Calculated properties

crystal; space group; method; r²SCAN energy gap without spin-orbit interaction [eV]
C24H20N2O6; P-1, No. 2; DFT (r2SCAN); 2.58
In3SeF7; P3m1; DFT (r2SCAN); 3.17
Bi2Se2S; R-3m, No. 166; DFT (r2SCAN); 0.62
C5H5NO3S; P21/c, No. 14; DFT (r2SCAN); 3.11